According to r2SCAN+rVV10 shifted to the HSE06 gap, C16H14BrNO4 in P21 has a refractive index at 589 nm (perpendicular to the bc plane) of 1.72, a refractive index at 589 nm (along c) of 1.77 and a refractive index at 589 nm (along b) of 1.78.